Simulation summary

spinel MgIn2O4 (space group Fd-3m, no. 227) was studied in r²SCAN shifted to the HSE06 gap, where its refractive index at long wavelengths equals 1.87, its electronic permittivity equals 3.49, its refractive index at 589 nm equals 1.91, its Abbe number equals 32, its onset of direct absorption at 1 per μm equals 4.29 eV and its calculated onset above band gap equals 0.75 eV. Si0.58B0.42O1.79 glass was studied in r²SCAN+rVV10 (remark: a learned potential made the glass; the cells have voids), where its density equals 2.08 g/cm³. Sr2MgF6 (space group P2_1/c, no. 14) was studied in r2SCAN, where its elastic constant (C46) equals 2.8 GPa. Ca2PbCoCl8 (space group P2/m, no. 10) was studied in HSE06, where its calculated least direct gap equals 3.87 eV and its calculated band gap with spin-orbit coupling equals 3.83 eV. La8CuSn2 (space group P-1, no. 2) was studied in HSE03, where its calculated band gap equals 0.00 eV. Within r2SCAN, RaHg4 (space group I4/mmm, no. 139) is found to have a states at the Fermi level of 0.43 per eV per atom. KY2ThSb2Te2 (space group R3m, no. 160) was studied in r²SCAN+rVV10, where its energy of formation equals -1.43 eV/atom. CoRh6Pt (space group C2/m, no. 12) was studied in r2SCAN, where its elastic constant (C11) equals 432 GPa, its elastic constant (C12) equals 192 GPa, its elastic constant (C13) equals 158 GPa, its elastic constant (C22) equals 372 GPa, its elastic constant (C23) equals 208 GPa and its elastic constant (C33) equals 437 GPa.